First-principles data

r²SCAN with HSE06 band edges gives Mg_Nd in Br1 Mo1 Nd1 O4 (space group P-1) (crystallographic site 2i, (x, y, z) = (0.14, 0.13, 0.73)) (remark: further charges may be stable; 4f levels left out) an E(0/1-) - E_VBM of 1.50 eV and an E_CBM - E(0/1-) of 1.57 eV.

HSE06 predicts that Ge1 Ir2 Te3 (space group P21) has a calculated smallest direct gap of 0.89 eV.

r²SCAN predicts that calcium thorium arsenide (CaTh4As5) (space group Immm) has a calculated density of 8.21 g/cm³, a signed distance to the hull of all other phases (positive above) of 6 meV/atom, an atomisation energy per atom of 5.63 eV per atom and a density of states at the Fermi energy of 0.42 per eV per atom.

r²SCAN predicts that Bi1 Gd1 O2 S1 (space group P3m1) has an electron effective mass of 0.68 m₀.

r²SCAN+U gives lanthanum molybdenum oxide (La3Mo2O10) (space group P1) an enthalpy of formation of -2.99 eV per atom.

r²SCAN gives MgAgZn4 intermetallic (space group F-43m) (remark: metallic, and in good metals electrons carry most of the heat) an electronic thermal conductivity LσT at room temperature (Wiedemann–Franz) of 66 W/mK, a B/G ratio of 1.93, a longitudinal sound velocity vL of 4.59 km/s, a shear sound velocity of 2.54 km/s, a Debye-averaged speed of sound of 2.83 km/s, a Debye temperature (ΘD) of 339 K and a κph,min of 0.87 W/mK.

r²SCAN+U gives Fe1 O6 Sb1 Zr1 (space group P312) a shortest Sb–O bond length of 1.98 Å, a shortest Fe–O bond length of 2.02 Å and a shortest Zr–O bond length of 2.13 Å.

r²SCAN+rVV10 gives Mn3Co4Pb intermetallic (space group I4/mmm) an enthalpy of formation of 0.01 eV per atom.

r²SCAN with HSE06 band edges predicts that Va_O in bismuth zinc zirconium oxide (Bi2ZnZrO6) (space group R3) (at (0.1, 0.73, 0.28) on the 9b Wyckoff position) (remark: further charges may be stable) has a ZPL (h⁺ capture at q = 0) of 2.49 eV, a dFC (hole capture, initial charge state 0) of 0.83 eV, a mean phonon energy Eph for capture of a hole by the 0 charge state of 40 meV, a classical energy barrier for hole capture by multiphonon emission at charge 0 of 0.84 eV, a vertical emission energy for radiative hole capture by the 0 state of 1.66 eV and an emission bandwidth at room temperature for hole capture by a center of charge 0 of 0.53 eV.

r²SCAN+SOC gives a (110) slab of MgPtCuIn intermetallic (space group F-43m) (d_slab = 6.7 Å) a calculated Eg of 0.00 eV.

PBEsol0 predicts that rubidium chromium sulfide (RbCrS2) (space group R3m) (+2% biaxial strain parallel to (10-10)) has a frequency of the lowest Γ-point optical mode (negative values denote imaginary frequencies) of 79.29 1/cm.

r²SCAN+rVV10 predicts that Sr3CaSb2 (space group Immm) has a real dielectric function ε1(633 nm) of 8.7 and an optical dielectric constant (imaginary part, 633 nm) of 3.6.

r²SCAN predicts that gold scandium sulfide (AuScS2) (space group R-3m) has a calculated density of 5.59 g/cm³, a signed distance to the hull of all other phases (positive above) of 24 meV/atom and an atomisation energy per atom of 4.73 eV per atom.

r²SCAN+rVV10 with HSE06 band edges gives F_O in I4 O12 Sn1 (space group P-1) (chemical potentials from equilibrium with the compound's decomposition products, position 2i, (x, y, z) = (0.27, 0.14, 0.55)) a formation energy with the Fermi level at midgap of 0.76 eV.

r²SCAN predicts that La3CuAu2 (space group Cmmm) has an average Bader volume per La atom of 23.2 Å^3, an average Bader volume per Cu atom of 25.1 Å^3 and an average Bader volume per Au atom of 30.9 Å^3.

PBEsol+DMFT gives WNi2 intermetallic (space group Cmcm) a max. long-lived d moment (PM state) of 0.064 μB, a maximum instantaneous local moment of a d shell of 1.057 μB and a quasiparticle mass enhancement 1/Z of 1.224.

r²SCAN+U gives bismuth manganese iron oxide (Bi4MnFe3O12) (space group P1) an enthalpy of formation of -1.56 eV per atom.

PBEsol gives cobalt germanide (Co3Ge) (space group Pm-3m) a mean atomic volume of 10.8 A^3/atom.

r²SCAN gives ZrNi2Zn intermetallic (space group Fm-3m) a shortest Ni–Zn bond length of 2.62 Å and a shortest Zr–Ni bond length of 2.62 Å.

r²SCAN predicts that barium lanthanum iridium oxide (Ba2LaIrO6) (space group P42/m) has a calculated Eg of 0.35 eV.

r²SCAN+rVV10 predicts that a-GeSiTeSe (atomic ratio Ge:Si:Te:Se = 18:30:36:16) (remark: a learned potential made the glass) has a mass density (ρ) of 4.31 g/cm³.

BLYP predicts that Au2AgSn2 intermetallic (space group P3m1) (constrained to the Pd2AgSn2 lattice) has an electronic density of states near the Fermi level (within about 0.2 eV) of 0.401 states/eV per atom.

r²SCAN+rVV10 gives Va_Cu^0 (site 1 of 2) in MnAuCu6 intermetallic (space group P-6m2) (24-atom supercell) (remark: not the ground state) an electronic density of states near the Fermi level (within about 0.4 eV) of 0.360 states/eV per atom, a spin polarisation in the vicinity of the Fermi level of -13.15 %, a net μ_spin per cell of 12.75 μB and a maximum site-projected spin moment of 4.152 μB.

r²SCAN predicts that a (10-10) slab of Ge3 O1 Y5 (space group P63/mcm) (outermost layer Ge, subsurface Y) has a vacuum work function of 4.26 eV.